Computed values

Pd3Ag2Sn in P2/m; OFR2; unit cell volume 97.01 Å³; number of atoms in the cell 6
Li2Be2S3 in R-3m; HSE06+D3; unit cell volume (hexagonal axes, Z = 3) 304.7 Å³; volume per atom 14.51 Å³